Q: What does r2SCAN meta-GGA give for trigonal SrPtSbO6 (P312, No. 149) (T/K = 600)?
A: The cubic forces at classical thermal displacements percent of harmonic is 21, the four phonon percent of heat carrying phonons scattering is 8 and the tunnelling percent of conductivity is 9.

Q: What does r2SCAN meta-GGA give for Ir2Pt (P-3m1)?
A: The reflectance (450 nm) is 73 %, the reflectance (550 nm) is 74 %, the reflectance (633 nm) is 78 % and the reflectance (650 nm) is 79 %.

Q: What does DFT (PBEsol) give for Sc2Ge2O7 (C2/m) (at 9 GPa)?
A: The mean electron mass is 0.59 electron masses.

Task: estimate the r2SCAN meta-GGA result for a neutral vacant bromine site (VBr) in cubic Fr2PdBr6 (Fm-3m, No. 225) (36-site supercell).
Answer: mean outward shift of the defect site's first shell of neighbours 0.111 Å and largest shift of a host atom 0.230 Å

Q: What does r2SCAN+rVV10 with HSE06 band edges give for Se on Al's site in Ag2Al2Te3Se (C2) (in the growth that favours it most)?
A: The formation energy with Fermi level in mid gap is 2.23 eV.

Task: estimate the r2SCAN meta-GGA result for HfMn3B2 (P6/mmm).
Answer: net moment 1.0 μB per atom

Task: estimate the MACE-MPA-0 (machine-learned potential) result for tetragonal Ni12AlP3 (P4/mmm, No. 123) (pressure: 6 GPa).
Answer: volume 11 Å³ per atom

Q: What does r2SCAN meta-GGA give for a monoclinic Ba(N3)Cl(011) slab (P21/m, No. 11) (outermost layer 3 N, subsurface Cl, from the bulk band edges)?
A: The surface electron affinity is 2.2 eV.

Task: estimate the r2SCAN meta-GGA result for tetragonal CaIr2Al2 (P4/nmm, No. 129).
Answer: interband ε2 (0.5 eV) 50, interband ε2 (0.75 eV) 46, interband ε2 (1 eV) 33, interband ε2 (1.25 eV) 27, interband ε2 (1.5 eV) 23 and interband ε2 (2 eV) 21

Task: estimate the r2SCAN meta-GGA result for monoclinic Hf2Zr4Sn3C3 (C2/c, No. 15).
Answer: field gradient Vzz (Hf) 9.29 ×10²¹ V/m², field gradient's asymmetry (Hf) 0.02, quadrupole coupling size (Hf) 757 MHz and highest NQR line (Hf) 162 MHz

Task: estimate the rVV10 result for rhombohedral In4TeSeS2 (R3m, No. 160).
Answer: bulk modulus 29 GPa

Task: estimate the TM result for hexagonal LuCuO2 (P63/mmc, No. 194).
Answer: mean electron mass 0.65 electron masses

Q: What does SCAN+rVV10 give for CSe2 (P42/mnm) (at 3 GPa)?
A: The volume is 24 Å³ per atom.

Task: estimate the GW (G₀W₀@r2SCAN) result for trigonal Ga4Al2O9 (P-3c1, No. 165).
Answer: calculated least direct gap 6.60 eV, quasiparticle weight at valence top 0.80, quasiparticle weight at conduction bottom 0.85, calculated band gap with spin-orbit coupling 6.43 eV and calculated least direct gap with spin-orbit coupling 6.59 eV

Task: estimate the r2SCAN meta-GGA result for an orthorhombic ZrPtGe(100) slab (Pnma, No. 62).
Answer: surface energy 2.1 J/m²

Q: What does r2SCAN+rVV10 give for C18H42N4O4 (P-1)?
A: The elastic constant (C24) is -16.2 GPa, the elastic constant (C25) is 9.7 GPa, the elastic constant (C26) is -14.2 GPa, the elastic constant (C34) is -4.3 GPa, the elastic constant (C35) is 1.7 GPa and the elastic constant (C36) is -4.8 GPa.

Q: What does r2SCAN meta-GGA give for the (010) surface of Hf3Mn2Ga6 (Pmmn) (ending in HfGa4 over Ga)?
A: The work function is 4.4 eV.

Task: estimate the HSE06 hybrid DFT result for rhombohedral Rb2Zn3BeF12 (R-3m, No. 166).
Answer: sizes of the largest moments within atomic spheres (Zn) 0.20 μB and sizes of the largest moments within atomic spheres (F) 0.15 μB

Task: estimate the DFT (PBEsol) result for CoPdZn2N (P4/mmm).
Answer: elastic constant C33 434.2 GPa, elastic constant C44 48.48 GPa, Poisson's ratio (Hill average) 0.380, longitudinal speed of sound in a polycrystal 5.057 km/s, transverse speed of sound in a polycrystal 2.223 km/s and elastic Debye temperature 326.9 K

Task: estimate the r2SCAN+rVV10 result for monoclinic KAl2Br7 (P21/c, No. 14).
Answer: mean electron mass 0.43 electron masses

Task: estimate the r2SCAN meta-GGA result for monoclinic Rh3Pt4Zn2 (C2/m, No. 12).
Answer: elastic constant (C11) 341 GPa, elastic constant (C12) 188 GPa, elastic constant (C13) 152 GPa, elastic constant (C22) 314 GPa, elastic constant (C23) 199 GPa and elastic constant (C33) 338 GPa

Task: estimate the r2SCAN meta-GGA result for tetragonal Zr4CuAl (P4/mcc, No. 124).
Answer: nearest neighbours (Al–Al) 2.59 Å, nearest neighbours (Cu–Cu) 2.59 Å and nearest neighbours (Zr–Cu) 2.85 Å

Q: What does HSE06, on the structure from r2SCAN give for monoclinic Gd2CuTiO6 (P21/m, No. 11)?
A: The electronic permittivity is 4.85.

Q: What does DFT (PBEsol) give for orthorhombic Ta3Pd (Cmmm, No. 65)?
A: The bulk modulus is 214 GPa.